Q: What does HSE06 give for MgZnSc3SbS8 [Pmm2]?
A: The formation energy is -1.54 eV/atom.

Task: estimate the r2SCAN result for Ta<sub>3</sub>ZnN [Cmcm, No. 63].
Answer: bulk modulus B<sub>0</sub> 244 GPa

Task: estimate the r2SCAN result for Er4Ni2InGe4 [C2/m].
Answer: interband contribution to ε<sub>2</sub> at 3 eV 15 and interband contribution to ε<sub>2</sub> at 5 eV 9.4

Q: What does r2SCAN+rVV10 give for CsInCl<sub>2</sub> [C2/m, No. 12]?
A: The effective mass of holes in the b direction is 0.76 mₑ, the effective hole mass along a direction tilted 7° from the c axis is 1.4 mₑ and the hole effective mass at 7° from the a* axis is 6.5 mₑ.